Simulation summary

- KCu₄AsS₄ in P2₁, No. 4: r2SCAN modulus of rigidity 20.8 GPa, Young's modulus E 54.4 GPa, negative ratio of transverse to axial strain 0.31, ρ 4.26 g/cc, incompressibility K 45.5 GPa, universal anisotropy index (5G_V/G_R + K_V/K_R − 6) 0.35
- ZrGe in Cmcm, No. 63: r2SCAN modulus of rigidity 72 GPa, Young's modulus E 182 GPa
- Ba2BiInSe5 in Cmc21: r2SCAN+rVV10 modulus of rigidity 20.9 GPa, Young's modulus E 53.6 GPa, negative ratio of transverse to axial strain 0.28, ρ 6.04 g/cc, incompressibility K 40.1 GPa, universal anisotropy index (5G_V/G_R + K_V/K_R − 6) 0.64 [experimental value: density 6.049 g/cm³ (single crystal, 293 K, X-ray density, single-crystal X-ray diffraction)]
- ZnV3O7 in P-1: r2SCAN+U modulus of rigidity 37.2 GPa, Young's modulus E 97.8 GPa, negative ratio of transverse to axial strain 0.31, ρ 4.41 g/cc, incompressibility K 73.8 GPa, universal anisotropy index (5G_V/G_R + K_V/K_R − 6) 4.8
- YPt₂ in Fd3̄m, No. 227: PBEsol modulus of rigidity 87 GPa, Young's modulus E 226 GPa
- PdAu4Zn5 in P4/mmm: r2SCAN modulus of rigidity 21.7 GPa, Young's modulus E 62.0 GPa, negative ratio of transverse to axial strain 0.43, ρ 13.3 g/cc, incompressibility K 140 GPa, universal anisotropy index (5G_V/G_R + K_V/K_R − 6) 17
- Li₂C₆H₂O₄·2H₂O in C2/m, No. 12: r2SCAN modulus of rigidity 17 GPa, Young's modulus E 43 GPa
- Ba₃Ag₃Al₈ in Immm, No. 71: r2SCAN modulus of rigidity 31.6 GPa, Young's modulus E 78.0 GPa, negative ratio of transverse to axial strain 0.23, ρ 4.58 g/cc, incompressibility K 46.3 GPa, universal anisotropy index (5G_V/G_R + K_V/K_R − 6) 0.60